Computed values

anticotunnite lithium oxide was studied in DFT (r2SCAN), where its energy relative to the Fm-3m structure equals 88.60 meV/atom.